Simulation summary

## orthorhombic BaGeMg (space group Pnma)
DFT-PBEsol results
cell volume (Z = 4): 330.6 Å³

## orthorhombic SiSn (space group Imm2)
DFT (LDA) results
unit-cell volume: 221.1 Å³
number of formula units Z: 4
volume per atom: 27.64 Å³